Calculated properties

Within DFT-r2SCAN, the Mössbauer signal from 155Gd nuclei in NaLi<sub>2</sub>GdBi<sub>2</sub> (P-3m1, No. 164) is found to have a δ(Gd) relative to the SmPd<sub>3</sub> source of 0.58 mm/s, a Gd quadrupole coupling constant of -0.59 mm/s, an electric field gradient V<sub>zz</sub> at Gd of -1.34 ×10²¹ V/m² and a gadolinium electric field gradient (EFG) asymmetry parameter of 0.07.